Compound, Space group, Method, Result
Ge3PO4F3, #1, r²SCAN, conduction-band effective mass at 28° from the c axis 0.84 m_e; electron effective mass m* along a direction tilted 32° from the reciprocal axis b* 1.6 m_e; electron effective mass at 25° from the a axis 5.7 m_e
Rb8ZrMo6O24, C2/m, r²SCAN, m_e* at 8° from the (100) plane normal 3.1 m_e; conduction-band effective mass at 8° from the c axis 15 m_e; b-axis electron effective mass 47 m_e
potassium samarium holmium selenide K4SmHo3Se8, #166, r2SCAN+rVV10, electron effective mass in the ab plane 0.49 m_e; effective electron mass in the c direction 0.76 m_e
sodium lithium plutonium selenide Na3LiPu2Se6, #12, r2SCAN+rVV10, electron effective mass at 9° from the a axis 5.5 m_e; b-axis electron effective mass 22 m_e; electron mass 9° off the ab-plane normal 30 m_e
thallium strontium magnesium chloride Tl2SrMgCl6, #148, r2SCAN+rVV10, electron effective mass in the ab plane 1.1 m_e; effective electron mass in the c direction 0.54 m_e
thallium mercury rhodium fluoride TlHgRhF6, #149, r²SCAN, electron effective mass in the ab plane 2.5 m_e; effective electron mass in the c direction 1.7 m_e
TlScC2O6, #15, r²SCAN, b-axis electron effective mass 0.98 m_e; m_e* at 4° from the (100) plane normal 1.1 m_e; conduction-band effective mass at 4° from the c axis 9.2 m_e
Cs2BrClF8, #71, r²SCAN, effective electron mass in the c direction 9.5 m_e; b-axis electron effective mass 23 m_e; electron m* (∥ a) 29 m_e
AgFrGeF6, #149, r²SCAN, electron effective mass in the ab plane 0.56 m_e; effective electron mass in the c direction 0.67 m_e
potassium silver vanadium chloride K2AgVCl6, #87, r2SCAN+U+rVV10, electron effective mass in the ab plane 17 m_e
strontium calcium telluride Sr2CaTe3, #71, r2SCAN+rVV10, electron m* (∥ a) 0.36 m_e; effective electron mass in the c direction 0.36 m_e; b-axis electron effective mass 0.37 m_e
Cu2Lu2O2SeS, #99, r²SCAN, electron effective mass in the ab plane 0.26 m_e; effective electron mass in the c direction 0.45 m_e
cesium rubidium chloride CsRb2Cl3, #71, r2SCAN+rVV10, electron m* (∥ a) 0.43 m_e; b-axis electron effective mass 0.43 m_e; effective electron mass in the c direction 0.44 m_e
GaSr2SbSe5, #36, r2SCAN+rVV10, electron m* (∥ a) 0.14 m_e; effective electron mass in the c direction 0.32 m_e; b-axis electron effective mass 0.57 m_e
silver tantalum niobium sulfide Ag6TaNbS8, #115, r2SCAN+rVV10, electron effective mass in the ab plane 1.7 m_e; effective electron mass in the c direction 1.8 m_e
barium iron fluoride BaFeF4, #36, r2SCAN+U, electron m* (∥ a) 0.97 m_e; effective electron mass in the c direction 1.0 m_e; b-axis electron effective mass 1.1 m_e
K3NdSm2S6, C2/m, r2SCAN+rVV10, b-axis electron effective mass 0.50 m_e; electron m* (∥ a) 0.50 m_e; conduction-band effective mass normal to the (001) plane 0.72 m_e
K2CuSe2O8, #2, r²SCAN, electron m* (∥ a) 4.0 m_e
Cs4TeO5, #79, r²SCAN, electron effective mass in the ab plane 0.55 m_e; effective electron mass in the c direction 0.57 m_e
Pb(AsF6)2, P-4m2, r2SCAN+rVV10, electron effective mass in the ab plane 1.3 m_e; effective electron mass in the c direction 2.0 m_e
NaB3H8, #59, r2SCAN+rVV10, electron m* (∥ a) 0.43 m_e; b-axis electron effective mass 0.90 m_e; effective electron mass in the c direction 1.1 m_e
Ra5SrO6, C2/m, r²SCAN, effective mass of electrons in the [101] direction 0.45 m_e; b-axis electron effective mass 0.48 m_e; effective mass of electrons in the [10−1] direction 0.66 m_e
BaMnAs2O8, #12, r2SCAN+U, b-axis electron effective mass 9.7 m_e; effective mass of electrons in the [10−1] direction 11 m_e
BaCu2H4, Cc, r²SCAN, conduction-band effective mass at 5° from the c axis 0.41 m_e; m_e* at 5° from the (100) plane normal 0.73 m_e; b-axis electron effective mass 1.3 m_e
MgCo4P8O28, #1, r2SCAN+U, conduction-band effective mass at 3° from the c axis 28 m_e
La3IO8, #63, r²SCAN, effective electron mass in the c direction 0.65 m_e; b-axis electron effective mass 1.3 m_e; electron m* (∥ a) 1.8 m_e
Li2Sr3Mg2Bi4, P-3m1, r2SCAN+rVV10, electron effective mass in the ab plane 0.25 m_e; effective electron mass in the c direction 1.1 m_e
OsOCl2, #71, r2SCAN+rVV10, b-axis electron effective mass 0.11 m_e; electron m* (∥ a) 12 m_e; effective electron mass in the c direction 19 m_e
LiNaTeCl6, #163, r2SCAN+rVV10, electron effective mass in the ab plane 8.5 m_e; effective electron mass in the c direction 4.5 m_e
barium strontium plutonium nitride BaSr3Pu2N6, #12, r²SCAN, b-axis electron effective mass 5.7 m_e; conduction-band effective mass normal to the (001) plane 8.7 m_e; electron m* (∥ a) 45 m_e
RbMnCl3·2H2O, P-1, r2SCAN+U, electron effective mass at 17° from the a axis 0.45 m_e; electron effective mass along an axis tilted 12 degrees from [1−11] 0.50 m_e; electron effective mass along an axis tilted 18 degrees from [111] 0.53 m_e
Rb2BaMgCl6, P21/c, r2SCAN+rVV10, electron effective mass perpendicular to the bc plane 0.41 m_e; b-axis electron effective mass 0.41 m_e; effective electron mass in the c direction 0.42 m_e